monoclinic Nb₂Se₂S (space group P2₁/m) by r2SCAN meta-GGA (remark: metallic, and in good metals electrons carry most of the heat) -> κe at room temperature (Wiedemann–Franz, PBEsol) 3.1 W/m-K, B/G 1.61, longitudinal elastic wave velocity (vl) 4.77 km s⁻¹, S-wave velocity VS 2.78 km s⁻¹, mean acoustic wave velocity 3.09 km s⁻¹, θD 339 K, κL,min 0.78 W/m-K
trigonal titanium molybdenum sulfide TiMoS₄ (space group P3̄m1), temperature: 300, bands: hse06, doping: 20 by Boltzmann transport at a constant relaxation time (r²SCAN's bands fitted to HSE06's, with spin-orbit coupling) -> Seebeck coefficient at room temperature and an electron concentration of 10²⁰ cm⁻³ in the constant relaxation time approximation -64 μV/K, conductivity effective mass at an electron concentration of 10²⁰ cm⁻³ and 300 K 0.53 m₀, complexity factor (n-type, 10²⁰ carriers/cm³, 300 K) 3.7, p-type Seebeck coefficient S (CRTA, p = 10²⁰ cm⁻³, T = 300 K) 52 μV/K, transport effective mass of holes for p = 10²⁰ cm⁻³ at room temperature 0.36 m₀, Nv*K* for holes (p = 10²⁰ cm⁻³, T = 300 K) 2.0
monoclinic C₁₀H₁₄ClNO₃ (space group P2₁) by r²SCAN+rVV10 shifted to the HSE06 gap -> static refractive index n(0) 1.68, high-frequency dielectric constant 2.81, RI at 589 nm 1.71, optical birefringence (λ → ∞) 0.155, birefringence Δn at 589 nm 0.173, Abbe no. 31
Mg3Y3AuAgCu (space group P3), neutral Cu-on-Mg antisite, 27-atom cell, from the pure elements by HSE06 hybrid DFT (remark: doubtful: it includes the strain energy of another functional's geometry) -> E_f 0.35 eV
monoclinic calcium copper chloride CaCuCl₄ (space group P2₁/c) by r²SCAN+U+rVV10 -> 3d orbital population per Cu atom (occupied states) 9.3, DOS-weighted average of E − E_VBM over occupied Cu 3d states -3.26 eV, 3p orbital population per Cl atom (occupied states) 5.6, DOS-weighted average of E − E_VBM over occupied Cl 3p states -1.72 eV
hexagonal La-Rh-In compound La₃Rh₂In₄ (space group P6̄) by r2SCAN meta-GGA -> 5d orbital population per La atom (occupied states) 2.2, mean energy of the filled lanthanum 5d states measured from the Fermi level -2.09 eV, 4f orbital population per La atom (occupied states) 0.2, mean energy of the filled lanthanum 4f states measured from the Fermi level -1.51 eV, 4d orbital population per Rh atom (occupied states) 8.4, mean energy of the filled rhodium 4d states measured from the Fermi level -2.14 eV
rhombohedral Ca₂AsI (space group R3̄m), p-type carriers by HSE06 with spin–orbit coupling -> thermopower at 600 K for a doping level of 1e+18 cm⁻³ 627 μV/K, thermopower at 600 K for a doping level of 1e+19 cm⁻³ 431 μV/K, thermopower at 600 K for a doping level of 1e+20 cm⁻³ 254 μV/K, thermopower at 600 K for a doping level of 1e+21 cm⁻³ 142 μV/K
monoclinic strontium scandium antimonide Sr₃Sc₃Sb₄ (space group C2/m) by r2SCAN meta-GGA (remark: the magnetic order is undecided) -> energetic preference for ferromagnetism over the lowest-lying alternative ordering -2 meV per magnetic atom
MoSi2 (space group P6422), on the lattice of TaSi2 by HSE06 hybrid DFT -> threshold energy for strong absorption (10 per micrometer) 1.331 eV, reflectance R at λ = 589 nm 54.11 %, RI at 589 nm 5.679, extinction coefficient k at 589 nm 2.212, RI at 193 nm 2.347, extinction coefficient k at 193 nm 3.827 [measured: unstrained MoSi2 (C11b, I4/mmm): refractive index 4.744 (single crystal, at 619.9 nm, in the basal plane, ellipsometry)]
VCoPt (space group Cmcm) by r2SCAN meta-GGA -> Vzz at the V nucleus 1.89 ×10²¹ V/m², V quadrupolar coupling magnitude 2.38 MHz, maximum vanadium nuclear quadrupole resonance (NQR) frequency 0.510 MHz, Vzz at the Co nucleus 2.04 ×10²¹ V/m²
tetragonal K₂TeBr₄I₂ (space group I4/m) by DFT (PBEsol) -> electron effective mass m* 0.54 m₀
tetragonal Sr-La-Mg compound SrLa₂Mg₃ (space group P4/mmm) by r2SCAN meta-GGA -> C11 39.9 GPa, C12 26.4 GPa, C13 21.3 GPa, C33 41.0 GPa, C44 28.1 GPa, C66 31.8 GPa